Simulation summary

| Compound | Space group | System | Functional | Remark | Result |
|---|---|---|---|---|---|
| β-Ga2O3 | C2/m | Ca on Ga's site next to a vacancy of Ga | r²SCAN | Ca_Ga–v_Ga can rearrange into a lower defect | metastable (1+/2+) level relative to the valence band maximum -0.29 eV; metastable (2−/1−) level relative to the valence band maximum 1.58 eV |
| wurtzite aluminum nitride | P6_3mc | pair made of a C substitutional on N and a Ge substitutional on Al | HSE06 | - | metastable (2−/1−) level relative to the valence band maximum 5.02 eV; metastable (2−/1−) level's depth below the conduction band minimum 0.58 eV |
| bixbyite indium oxide | Ia-3 | pair made of a C substitutional on O and a Sn substitutional on In | r²SCAN | C_O–Sn_In(+7) has rearranged away from the named sites; C_O–Sn_In(+7) may not be converged | metastable (6+/7+) level relative to the valence band maximum -0.28 eV |
| zinc-blende InP | F-43m | N on P's site next to a vacancy of P | HSE06 | - | metastable acceptor ionization energy (1−/0) 0.98 eV; metastable (1−/0) level's depth below the conduction band minimum 0.37 eV |
| monoclinic zirconia | - | pair made of a C substitutional on O and a Ta substitutional on Zr | r²SCAN | the host may rearrange around C_O–Ta_Zr(+7); C_O–Ta_Zr(+7) may not be converged | metastable (6+/7+) level relative to the valence band maximum 1.98 eV |
| monoclinic hafnium oxide | P2_1/c | pair made of a N substitutional on O and F in an interstitial position | r²SCAN | N_O–F_i(0) can rearrange into a lower defect; N_O–F_i can rearrange into a lower defect | metastable acceptor ionization energy (1−/0) 1.94 eV |
| silicon-I | - | pair made of a substitutional C atom and Na in an interstitial position | r²SCAN | the host may rearrange around C_Si–Na_i(0) | metastable (0/1+) level relative to the valence band maximum 0.72 eV |
| zinc-blende boron nitride | - | pair made of a S substitutional on N and a S substitutional on N | r²SCAN | - | metastable (1+/2+) level relative to the valence band maximum 4.49 eV; metastable (0/1+) level relative to the valence band maximum 4.58 eV |
| cubic diamond (carbon) | - | pair made of a substitutional Si atom and interstitial C | HSE06 | - | metastable acceptor ionization energy (1−/0) 3.90 eV; metastable (1−/0) level's depth below the conduction band minimum 1.41 eV; metastable (2−/1−) level relative to the valence band maximum 3.78 eV; metastable (2−/1−) level's depth below the conduction band minimum 1.52 eV |
| ordered Hf0.5Zr0.5O2 | Pc | pair made of an Al substitutional on Zr and a Sc substitutional on Hf, an ordered alloy | r²SCAN | the host may rearrange around Al_Zr–Sc_Hf(0); Al_Zr–Sc_Hf can rearrange into a lower defect | metastable (0/1+) level relative to the valence band maximum -0.28 eV; metastable acceptor ionization energy (1−/0) 0.67 eV |